Experiments find that Fe4N (fcc, one of two Fe sublattices, for Fe, 300 K) has an ordered moment of 2.98 μB.

Experiments find that La2CuO4 (Cmce, powder, orthorhombic, extrapolated to 0 K, for Cu) has an ordered moment of 0.5 μB.

Experiment gives UOSe (tetragonal, for U) an ordered moment of 2.2 μB.

Experiment gives MnPd (P4/mmm, tetragonal, for Mn, 4.2 K) an ordered moment of 4 μB.

Experiments find that ErMnO3 (hexagonal YMnO3 type, for Mn) has an ordered moment of 3.5 μB.

Experiment gives Dy1.2Mo6S8 (rhombohedral, for Dy, 0.07 K) an ordered moment of 8.77 μB.

Experiment gives ErRh4B4 (for Er) an ordered moment of 5.6 μB.

Experiments find that ErPd2Si2 (for Er) has an ordered moment of 8.8 μB.